{"compound": "TcHgF6", "space_group": "C2/m, No. 12", "method": "r2SCAN+rVV10", "total spin moment [μB per formula unit]": 0.00}
{"compound": "NaPH2S4", "space_group": "P21, No. 4", "method": "r2SCAN+rVV10", "net magnetic moment [μB per formula unit]": 0.00}
{"compound": "VLaO3", "space_group": "Pm-3m, No. 221", "method": "DFT (PBEsol)", "remark": "another spin order may be lower", "magnetic moment [μB per formula unit]": 0.58}
{"compound": "TiMoBr6", "space_group": "P42/m", "method": "r2SCAN+U+rVV10", "remark": "the magnetic order is undecided", "magnetic moment [μB/formula unit]": 0.00}
{"compound": "Ru2GdGe2", "space_group": "I4/mmm, No. 139", "method": "DFT (PBEsol)", "magnetic moment [μB/formula unit]": 7.08}
{"compound": "NdPrF6", "space_group": "Pmc21, No. 26", "method": "DFT (r2SCAN)", "remark": "4f moments left out", "total magnetization per formula unit [μB]": 0.00}
{"compound": "NbFe6Ir", "space_group": "P4/mmm", "method": "DFT (r2SCAN)", "remark": "another spin order may be lower", "net magnetic moment [μB/formula unit]": 15.24}
{"compound": "AlGa2Mg", "space_group": "Pnma, No. 62", "method": "r2SCAN+rVV10", "magnetic moment [μB per formula unit]": 0.00}
{"compound": "Hg2ReO4(OH)", "space_group": "P-1", "method": "DFT (r2SCAN)", "total spin moment [μB per formula unit]": 0.00}
{"compound": "AlMoO9P2", "space_group": "P4/ncc, No. 130", "method": "r2SCAN+U", "magnetic moment per formula unit [μB]": 0.00}
{"compound": "In2AuAgHf2", "space_group": "P-4m2, No. 115", "method": "DFT (r2SCAN)", "total magnetic moment [μB/formula unit]": 0.00}
{"compound": "Mo5Zn2Mg2N9", "space_group": "R3m, No. 160", "method": "DFT (r2SCAN)", "total magnetic moment per formula unit [μB]": 0.00}
{"compound": "AuFeSr2P2", "space_group": "P-6m2, No. 187", "method": "DFT (PBEsol)", "remark": "not the ground state", "total magnetic moment [μB per formula unit]": 2.37}
{"compound": "ZrBe2GeN4", "space_group": "I-42m, No. 121", "method": "DFT (r2SCAN)", "total spin moment [μB per formula unit]": 0.00}
{"compound": "AuCs5SeI2", "space_group": "P4/nmm, No. 129", "method": "r2SCAN+rVV10", "magnetic moment [μB per formula unit]": 0.00}
{"compound": "MnLaSi", "space_group": "P4/nmm, No. 129", "method": "BLYP", "magnetic moment per formula unit [μB]": 1.76}
{"compound": "Ba4CoCuO6", "space_group": "C2/m", "method": "mTASK", "remark": "another spin order may be lower", "total spin moment [μB/formula unit]": 3.94}
{"compound": "Al5Mo", "space_group": "R-3c, No. 167", "method": "DFT (r2SCAN)", "net magnetic moment [μB per formula unit]": 0.00}
{"compound": "Fe2OBr2", "space_group": "Fddd, No. 70", "method": "r2SCAN+U", "magnetic moment [μB per formula unit]": 0.00}
{"compound": "Pt2VSnSe8", "space_group": "P2/m, No. 10", "method": "r2SCAN+rVV10", "remark": "another spin order may be lower", "magnetic moment [μB/formula unit]": 1.26}
{"compound": "LiSbO2", "space_group": "Pc, No. 7", "method": "DFT (PBE)", "net magnetic moment [μB/formula unit]": 0.00}
{"compound": "Ta2O3F3", "space_group": "C2/c, No. 15", "method": "DFT (r2SCAN)", "total magnetization per formula unit [μB]": 0.00}
{"compound": "Na3AsS3", "space_group": "P213, No. 198", "method": "r2SCAN+rVV10", "magnetic moment per formula unit [μB]": 0.00}
{"compound": "MnRb2Cl2F2", "space_group": "I4/mmm, No. 139", "method": "r2SCAN+U", "total spin moment per formula unit [μB]": 0.00}
{"compound": "Ir7Lu3B2", "space_group": "R-3m, No. 166", "method": "DFT (r2SCAN)", "magnetic moment [μB per formula unit]": 0.00}
{"compound": "RuZr6Br15", "space_group": "Im-3m, No. 229", "method": "r2SCAN+rVV10", "net moment [μB/formula unit]": 0.98}
{"compound": "Fe2Ba3O8", "space_group": "R-3m, No. 166", "method": "DFT (r2SCAN)", "remark": "another spin order may be lower", "magnetic moment per formula unit [μB]": 6.00}
{"compound": "MoHfO4", "space_group": "P-4m2, No. 115", "method": "r2SCAN+U", "remark": "the magnetic order is undecided", "magnetic moment per formula unit [μB]": 2.00}
{"compound": "NpRa2S6", "space_group": "P42/nmc, No. 137", "method": "r2SCAN+rVV10", "net magnetic moment [μB/formula unit]": 3.00}
{"compound": "In8Bi7GdS24", "space_group": "Cm, No. 8", "method": "r2SCAN+rVV10", "remark": "the magnetic order is undecided", "total magnetization per formula unit [μB]": 7.00}
{"compound": "RuGdSr2O6", "space_group": "I4/m, No. 87", "method": "DFT (r2SCAN)", "net moment [μB/formula unit]": 0.00}
{"compound": "SnBaTl2Te4", "space_group": "P-421c, No. 114", "method": "r2SCAN+rVV10", "total spin moment [μB/formula unit]": 0.00}